Computed values

HgZnTe2 (space group #8)
functional: r2SCAN with spin–orbit coupling
remark: The undoped crystal's own electrons and holes change the coefficient by 10 μV/K or more up to 10¹⁸ per cm³ at 600 K and up to 10¹⁹ at 900 K, and the second set's often at heavier doping and lower temperature too. Those values, of which some even have their sign reversed, hang on the gap, and on giving electrons and holes the same relaxation time. r2SCAN usually makes a gap too narrow. HSE06 gives these bands a gap of 0.72 eV
Seebeck coefficient S of the undoped material at 300 K along the principal axis of lowest conductivity: -453 μV/K
Seebeck coefficient S of the undoped material at 600 K along the principal axis of lowest conductivity: -224 μV/K
Seebeck coefficient S of the undoped material at 900 K along the principal axis of lowest conductivity: -153 μV/K

Ag2Cu2TiS4 (space group #121)
functional: r2SCAN with spin–orbit coupling
thermoelectric power of the undoped crystal parallel to the a axis at 900 K: 129 μV/K
c-axis Seebeck coefficient α_c (undoped, T = 900 K): 311 μV/K

LuBiO4 (space group #14)
functional: r2SCAN with spin–orbit coupling
remark: The undoped crystal's own electrons and holes change the coefficient by 10 μV/K or more up to 10¹⁹ per cm³ at 900 K, and the second set's often at heavier doping and lower temperature too. Those values, of which some even have their sign reversed, hang on the gap, and on giving electrons and holes the same relaxation time. r2SCAN usually makes a gap too narrow. HSE06 gives these bands a gap of 2.15 eV; The holes are so heavy that they may hop rather than move in bands, which the calculation assumes
Seebeck coefficient along the maximum-conductivity direction at zero doping and T = 900 K: -536 μV/K
Seebeck coefficient α without doping (second most conductive axis, T = 900 K): -606 μV/K
Seebeck coefficient S of the undoped material at 900 K along the principal axis of lowest conductivity: -605 μV/K

BaPdTe (space group #109)
functional: HSE06 with spin–orbit coupling
Seebeck coefficient S of the undoped material at 600 K: 479 μV/K
Seebeck coefficient S of the undoped material at 900 K: 291 μV/K